r²SCAN with HSE06 band edges run on Mo2B on O-terminated diamond(001) (remark: this method failed its lab check) finished: electron barrier = 2.83 eV, hole barrier = 2.47 eV
r2SCAN run on RhSe₄Ti₂ (C2/m) finished: permittivity at 633 nm (ε1) = -0.06, permittivity at 633 nm (ε2) = 12
r²SCAN, harmonic run on Zr3Al3C5 (P63/mmc) finished: lowest optical phonon at Γ (negative if imaginary) by r2SCAN = 60 cm⁻¹, highest phonon at Γ without the LO shift by r2SCAN = 790 cm⁻¹, lowest phonon among the waves that double the cell (negative if imaginary) by r2SCAN = -54 cm⁻¹, most imaginary phonon (negative, or 0 if there is none) by r2SCAN = -54 cm⁻¹, top of the phonon spectrum by r2SCAN = 816 cm⁻¹
r2SCAN run on PbLu6Bi9Te24 (R3m) finished: formation energy = -0.72 eV per atom
SevenNet-l3i5 (machine-learned potential) run on AlBa₂O₆Ru (Fm3̄m) (remark: not the ground state) finished: longitudinal speed of sound in a polycrystal = 6.213 km/s, transverse speed of sound in a polycrystal = 3.246 km/s, elastic Debye temperature = 462.5 K
r²SCAN+rVV10 run on AgCuHgSnTe₄ (I4̄) finished: formation energy = -0.15 eV per atom
r²SCAN with HSE06 band edges run on BTO (BaTiO₃) (C222₁), point defect C_O, on the 8c site with fractional coordinates (0.0, 0.16, 0.92) finished: transition level above valence band (+4/+2) = 2.33 eV, transition level above valence band (+2/+1) = 2.44 eV, transition level below conduction band (+2/+1) = 1.17 eV
r²SCAN+U run on F₅OV₂ (P1) finished: elastic constant (C24) = -26.0 GPa, elastic constant (C25) = -1.5 GPa, elastic constant (C26) = -3.7 GPa, elastic constant (C34) = 5.1 GPa, elastic constant (C35) = -7.0 GPa, elastic constant (C36) = 0.7 GPa
r2SCAN run on YIrAl4 (Pmma) finished: colour CIELAB (L*) = 81, colour CIELAB (a*) = -1, colour CIELAB (b*) = 3, colour CIELAB (C*) = 4
r²SCAN+U+rVV10 run on Cl₆Mg₂V (C2/m) finished: hole mass (along b) = 7.4 m_e
r²SCAN+U+rVV10 run on ClI₂Ti (Amm2) (remark: elastically unstable) finished: elastic constant (C11) = 51.4 GPa, elastic constant (C12) = 2.9 GPa, elastic constant (C13) = 5.7 GPa, elastic constant (C22) = 19.5 GPa, elastic constant (C23) = 3.4 GPa, elastic constant (C33) = 20.8 GPa
r2SCAN run on AsCu₂O₅ (Cmcm) finished: Neel temperature = 152 K, mean field temperature = 428 K, Curie Weiss temperature = -30 K